r2SCAN with spin–orbit coupling run on CaBi2PdO6 (No. 146), holes (remark: The undoped crystal's own electrons and holes change the coefficient by 10 μV/K or more up to 10¹⁸ per cm³ at 900 K, and the second set's often at heavier doping and lower temperature too. Those values hang on the gap, and on giving electrons and holes the same relaxation time. r2SCAN usually makes a gap too narrow. HSE06 gives these bands a gap of 2.23 eV) finished: Seebeck coefficient α for a doping density of 1e+18/cm³ at 900 K = 633 uV/K, Seebeck coefficient α for a doping density of 1e+19/cm³ at 900 K = 592 uV/K, Seebeck coefficient α for a doping density of 1e+20/cm³ at 900 K = 397 uV/K, Seebeck coefficient α for a doping density of 1e+21/cm³ at 900 K = 210 uV/K
DFT (r2SCAN) run on ScMgAg (No. 107) finished: average QTAIM charge of Sc = 1.24 e, average QTAIM charge of Mg = 0.59 e, average QTAIM charge of Ag = -1.84 e
SOGGA run on Ca2PdAu (Fm-3m), -0.5% biaxial strain in the (110) plane finished: computed E_g = 0.00 eV
DFT (r2SCAN) run on CsI2Br (Pnma), (001) surface, 14.5 Å film finished: surface electron affinity (EA) = 4.03 eV
DFT (r2SCAN) run on Bi6PuO12 (No. 148) finished: crystal binding energy relative to isolated atoms = 4.26 eV atom⁻¹, mass density = 9.16 g/cc, ΔE_f with SOC = -1.465 eV atom⁻¹
DFT (PBEsol) run on Pb5Sn3Se8 (No. 166) finished: lowest optical-branch frequency at the BZ center (negative for an imaginary mode) = 35.31 cm⁻¹
hybrid DFT (HSE06) run on Ga2SiS (No. 122), indium substituting for gallium, 1 of 20 replaced (remark: doubtful: it includes the strain energy of another functional's geometry) finished: ΔE_sub = 0.33 eV
hybrid DFT (HSE06) run on BaSr2Po3 (No. 164) finished: computed E_g = 2.10 eV
r2SCAN+U run on CaNiP4O12 (No. 15) finished: energy above hull (E_hull) = 2 meV atom⁻¹, mass density = 3.02 g/cc
DFT (r2SCAN) run on LiAgAlGaS4 (No. 82) finished: enthalpy of formation = -1.07 eV atom⁻¹
r2SCAN+SOC run on Ta2ZrMoP4 (No. 156) finished: average volume per atom = 16.1 Å^3/atom
hybrid DFT (HSE06) run on Zn2BeCl6 (No. 15) finished: computed minimum vertical gap between the valence and conduction bands = 6.14 eV, computed band gap including spin-orbit coupling = 6.08 eV
DFT (r2SCAN) run on ScAuZn2 (No. 216) finished: imaginary part of the interband dielectric function at 0.5 eV = 7.8, imaginary part of the interband dielectric function at 0.75 eV = 19, imaginary part of the interband dielectric function at 1 eV = 38, imaginary part of the interband dielectric function at 1.25 eV = 36, imaginary part of the interband dielectric function at 1.5 eV = 29, imaginary part of the interband dielectric function at 2 eV = 11
DFT (r2SCAN) run on InP (indium(III) phosphide), complex of sulfur substituting for phosphorus and a phosphorus vacancy defect (remark: the host may rearrange around S_P–v_P(0)) finished: E_bind (S_P⁺ + Vac_P⁻ → (S_P–Vac_P)⁰, energy cost of separating the pair) = 0.37 eV
r2SCAN+rVV10 run on C10H22Br2N4O2 (P-1) finished: average QTAIM charge of C = 0.48 e, average QTAIM charge of H = 0.19 e, average QTAIM charge of O = -1.27 e, average QTAIM charge of N = -1.22 e, average QTAIM charge of Br = -0.75 e
DFT (r2SCAN) run on V6ZnAl5 (Immm) finished: density of states at the Fermi level = 0.26 per eV per atom
DFT (r2SCAN) run on Hf2RuZn (No. 123) finished: a-axis lattice constant = 3.230 Å, c-axis length = 6.638 Å
r2SCAN+rVV10 run on film of cubic Laves phase NdPt2 (100) on tetragonal WSi2 (110) finished: work of interfacial separation = 3.33 J/m2, minimum distance across the interface d_min = 2.32 Å, ΔΦ (film relative to the substrate) = 0.03 eV
DFT (r2SCAN) run on NbCuGaAl (No. 47) finished: density of states at the Fermi level = 0.22 per eV per atom
r2SCAN+rVV10 shifted to the HSE06 gap run on Cs4US4 (No. 121) finished: direct absorption onset at α = 1 μm⁻¹ = 2.98 eV, computed absorption onset relative to the band gap = 0.03 eV, direct absorption onset at α = 10 μm⁻¹ = 4.49 eV, coefficient of direct absorption for 589 nm light = 0.00 per μm, η_max of an ideal 0.5 μm thick solar cell (direct transitions only) = 1.6 %
DFT (r2SCAN) run on Ta2Nb5V (No. 139) finished: bulk modulus K = 168 GPa
DFT (r2SCAN) run on BaCaGa4O8(110) surface (No. 44), terminated by a half-occupied layer of Ba over GaO finished: Δz of surface Ba (positive away from the slab center) = -0.17 Å
DFT (r2SCAN) run on TiNiIr2 (No. 123) finished: electron occupation of the 3d subshell per titanium atom = 2.9, band center ε_3d − E_F of occupied Ti states = -2.90 eV, electron occupation of the 3d subshell per nickel atom = 8.7, band center ε_3d − E_F of occupied Ni states = -2.18 eV, electron occupation of the 5d subshell per iridium atom = 7.9, band center ε_5d − E_F of occupied Ir states = -3.44 eV
hybrid DFT (HSE06) run on LaHPo (P-6m2), Ca on La's site finished: (-/+) level relative to the valence band maximum = 0.96 eV, (-/+) level's depth below the conduction band minimum = 1.28 eV
DFT (r2SCAN) run on Cr4GaAlC2(10-12) surface (No. 187) finished: surface energy γ = 1.95 J/m2
DFT (r2SCAN) run on Sr2NiPdGa4 (No. 38) finished: bulk modulus K = 61 GPa
r2SCAN+U run on RbAgNpCl6 (No. 163) finished: magnitude of m_s(Np) with SOC = 2.74 μB, net spin magnetic moment including spin–orbit interaction = 2.87 μB per formula unit
DFT (r2SCAN) run on Na2Cu(NO3)4 (No. 14) finished: Na a-axis RMS displacement at 298 K = 0.153 Å, Na rms displacement from equilibrium along b, ⟨u_b²⟩^(1/2), at 298 K = 0.159 Å, √⟨u_c²⟩ of Na at 298 K = 0.183 Å, Cu a-axis RMS displacement at 298 K = 0.142 Å, Cu rms displacement from equilibrium along b, ⟨u_b²⟩^(1/2), at 298 K = 0.128 Å, √⟨u_c²⟩ of Cu at 298 K = 0.122 Å
DFT (r2SCAN) run on Zr3Ti2Si3 (No. 193), interstitial oxygen finished: O binding energy (one added atom) = 6.08 eV, change in cell volume induced by one extra oxygen atom = -3.2 Å^3, net cell magnetic moment change ΔM for one added O atom = 0.01 μB
r2SCAN+rVV10 run on Th5Sb4As (R-3m), 121Sb Mössbauer spectrum finished: mean IS (vs. InSb) = 1.42 mm/s
DFT (r2SCAN) run on V12InAl3 (No. 47) finished: net spin moment = 0.00 μB/atom
DFT (r2SCAN) run on MnRhPtSn (F-43m) finished: average volume per atom = 15.9 Å^3/atom